r²SCAN gives AgBF4 (space group Pnma) a 50 K vibrational entropy of 29.4 J/(mol K), a 100 K vibrational entropy of 68.4 J/(mol K), a 200 K vibrational entropy of 123.0 J/(mol K), a 298 K vibrational entropy of 163.2 J/(mol K), a 600 K vibrational entropy of 248.4 J/(mol K) and a 1000 K vibrational entropy of 319.2 J/(mol K).
r²SCAN gives monoclinic Na2Se3Zr (space group No. 12) a 50 K vibrational entropy of 25.8 J/(mol K), a 100 K vibrational entropy of 81.6 J/(mol K), a 200 K vibrational entropy of 167.4 J/(mol K), a 298 K vibrational entropy of 223.8 J/(mol K), a 600 K vibrational entropy of 325.8 J/(mol K) and a 1000 K vibrational entropy of 402.0 J/(mol K).
r2SCAN+U predicts that orthorhombic Cs2F6V (space group No. 71) has a 50 K vibrational entropy of 57.6 J/(mol K), a 100 K vibrational entropy of 126.9 J/(mol K), a 200 K vibrational entropy of 229.5 J/(mol K), a 298 K vibrational entropy of 303.3 J/(mol K), a 600 K vibrational entropy of 448.2 J/(mol K) and a 1000 K vibrational entropy of 559.8 J/(mol K).
r²SCAN predicts that L10 AlMn has a 50 K vibrational entropy of 1.6 J/(mol K), a 100 K vibrational entropy of 10.0 J/(mol K), a 200 K vibrational entropy of 31.2 J/(mol K), a 298 K vibrational entropy of 48.0 J/(mol K), a 600 K vibrational entropy of 80.6 J/(mol K) and a 1000 K vibrational entropy of 105.6 J/(mol K).